titanium niobium gallium carbide TiNb3Ga2C2 in P3m1 by r2SCAN → interband part of Im ε(ω) at a photon energy of 3 eV 18, interband part of Im ε(ω) at a photon energy of 5 eV 15
Gd2Zr2O5Se2 in I4/mmm by r2SCAN → number of electrons in occupied 5d states per Gd atom 1.5, Gd 5d-band center vs. VBM (occupied states) -3.25 eV, number of electrons in occupied 4f states per Gd atom 7.1, Gd 4f-band center vs. VBM (occupied states) -4.59 eV, number of electrons in occupied 4d states per Zr atom 1.8, Zr 4d-band center vs. VBM (occupied states) -5.10 eV